Simulation summary

At the r²SCAN level, orthorhombic Ir2Ru (Immm, no. 71) shows an unscreened Drude plasma energy of 9.23 eV, a smallest principal Drude plasma energy ħω_p of 8.95 eV, a plasmonic quality factor −ε1/ε2 at 633 nm of 0.58, a solar absorptivity of the opaque material of 21 %, a visible light transmittance of a 10 nm film of 8 % and a hyperbolic bandwidth of 0.00 eV. At the r²SCAN level, tetragonal InRh2SrSi (P4/nmm, no. 129) shows an intensity reflection coefficient at 450 nm of 50 %, an intensity reflection coefficient at 550 nm of 53 %, an intensity reflection coefficient at 633 nm of 60 % and an intensity reflection coefficient at 650 nm of 61 %. According to r2SCAN+rVV10 with HSE06 band edges, ZnInAsTe (R3m) has a p-type pinning energy E_pin(p) − E_VBM of 0.06 eV and an n-type doping limit below the CBM of -0.11 eV. At the r²SCAN level, monoclinic AlMnLiH6 (P21/c, no. 14) shows a formation energy from the elements of -0.15 eV per atom. At the r2SCAN+rVV10 level, triclinic C20H16N2O8 (P-1, no. 2) shows a density of states effective mass for electrons of 3.8 m_e, a NC (300 K) of 1.8e+20 cm^-3, a CB1–CB2 separation of 1.27 eV, an effective mass (holes) of 11 m_e, a hole density-of-states effective mass of 7.7 m_e and an effective density of states in the valence band at room temperature of 5.4e+20 cm^-3. According to r2SCAN+U, orthorhombic IrCrO4 (Cmmm, no. 65) has a free-carrier plasma frequency of 2.49 eV, a vF,rms of 2.55 ×10⁵ m/s, a figure of merit ρ0λ of 21.8 ×10⁻¹⁶ Ω m², a minimum plasma frequency of 2.07 eV, a Drude plasma energy (maximum over directions) of 3.00 eV and an electrical resistivity times electron mean free path (ρ·λ) for transport along the best axis of 16.7 ×10⁻¹⁶ Ω m². At the rMGGAC level, orthorhombic ordered CaCd0.5Zn0.5Se2 (Amm2, no. 38) shows a hole effective mass mh* harmonically averaged over directions of 1.617 m_e. According to HSE06, orthorhombic Fe4HfSi2 (Pnnm, no. 58) has a calculated energy band gap of 0.00 eV. At the r2SCAN+rVV10 level, tetragonal scheelite VBiO4 (under biaxial strain of +3% in the (110) plane) shows a ΔE vs. the undeformed cell of 13.54 meV per atom and a ⟨σ∥⟩ (tension positive) of 4.917 GPa. According to r2SCAN with HSE06 band edges, a Se monovacancy (VSe) in hexagonal CuDy3GeSe7 (P63, no. 173) (6c position, (x, y, z) = (0.09, 0.57, 0.75)) (remark: further charges may be stable) has a zero-phonon line energy E_ZPL for capture of an electron by the defect with charge +2 of 1.23 eV and a classical activation energy for non-radiative electron capture by a centre of charge +2 of 0.03 eV. At the r2SCAN with HSE06 band edges level, antisite Ba on the Zn sublattice (BaZn) in tetragonal ZnBa2N2 (I4/mmm, no. 139) shows an unpaired-electron count n_unp at a net charge of +1 of 1 and an unpaired-electron count n_unp at a net charge of 0 of 0.00. According to r2SCAN+rVV10, C14H10BrNO2 (Cc) has a formation energy from the elements of -0.12 eV per atom. According to r²SCAN, monoclinic Mn2Cr6Ti (C2/m, no. 12) has a closest Cr–Cr contact distance of 2.57 Å, a Cr–Mn nearest-neighbor distance of 2.58 Å and a Ti–Mn nearest-neighbor distance of 2.62 Å. At the r2SCAN with spin–orbit coupling level, n-type carriers in orthorhombic TaLaO4 (Pbca, no. 61) shows a maximum power factor per unit relaxation time (PF/τ) at room temperature of 11 ×10¹⁰ W/(m K² s), a maximum power factor per unit relaxation time (PF/τ) at 600 K of 21 ×10¹⁰ W/(m K² s) and a maximum power factor per unit relaxation time (PF/τ) at 900 K of 30 ×10¹⁰ W/(m K² s). At the r2SCAN+U level, monoclinic CrGaInF6 (C2, no. 5) (temperature: 300 K) shows a median speed of heat-carrying phonons along the lowest-κ direction of 1.1 km s⁻¹ and a median heat-carrier lifetime in the least thermally conductive direction of 2.8 ps. At the r2SCAN+U level, Na5Cr(PO4)2F2 (P-3) shows a magnetization M of 0.17 μB per atom.